Computed values

trigonal Mg<sub>3</sub>Mn<sub>3</sub>Se<sub>4</sub>Te<sub>2</sub> in P3m1, no. 156 by r2SCAN+rVV10 (remark: not the ground state) → cell volume V 333.9 Å³, number of formula units Z 1